DFT results

SevenNet-0 (machine-learned potential) run on tetragonal AgBaPO4 (P-42c) finished: ω_max(Γ) of the simulation cell = 973.5 cm⁻¹, E − E(I-4 ordering) = 46.66 meV/atom
PBEsol run on ZrMn4Cu (F-43m) finished: ω_max(Γ) of the simulation cell = 311.2 cm⁻¹, Hill-averaged Poisson ratio = 0.341, speed of sound (longitudinal, polycrystalline) = 6.291 km s⁻¹, S-wave velocity of the polycrystalline material = 3.092 km s⁻¹, elastic-constant Debye temperature T_D = 446.0 K
PET-MAD-S 1.6 (machine-learned potential) run on LuAgCuZn3 (Amm2) finished: ω_max(Γ) of the simulation cell = 263.0 cm⁻¹
PET-OMat-S (machine-learned potential) run on orthorhombic SnAu2Ni2Ag (Imm2) finished: ω_max(Γ) of the simulation cell = 266.6 cm⁻¹
MACE-MPA-0 (machine-learned potential) run on Sc4SnSiO4 (Cmmm) finished: ω_max(Γ) of the simulation cell = 650.7 cm⁻¹
HSE06 run on monoclinic AuRbCs2C4N4 (Cc) finished: ω_max(Γ) of the simulation cell = 2188 cm⁻¹, enthalpy of mixing ΔH_mix from the R3c end members Cs3AuC4N4 and Rb3AuC4N4 = 1.760 meV/atom
SOGGA run on tetragonal ZnMgCa2Cs4As4 (I-42m) finished: ω_max(Γ) of the simulation cell = 268.2 cm⁻¹
r2SCAN+D4 run on trigonal Cs6OS2 (P-3m1) finished: ω_max(Γ) of the simulation cell = 244.6 cm⁻¹